Computed values

| Compound | Symmetry | Method | Result |
|---|---|---|---|
| Na2BiInTe4 | P2/m | r2SCAN shifted to the HSE06 gap + SOC | refractive index at 589 nm (along b) 3.55; refractive index at 589 nm (nearly perpendicular to the bc plane) 3.46; refractive index at 589 nm (at 5° from c) 3.73 |
| Cu3FeCmTi3O12 | R-3 | r2SCAN+U shifted to the HSE06 gap | refractive index at 589 nm (across c) 2.55; refractive index at 589 nm (along c) 2.53 |
| TlOsH2Br8 | C2/m | r2SCAN+rVV10 shifted to the HSE06 gap | refractive index at 589 nm (at 32° from a) 1.50; refractive index at 589 nm (at 41° from c) 1.50; refractive index at 589 nm (along b) 2.43 |
| Cs3AgCr2O8 | P-3m1 | r2SCAN shifted to the HSE06 gap | refractive index at 589 nm (across c) 2.00; refractive index at 589 nm (along c) 1.99 |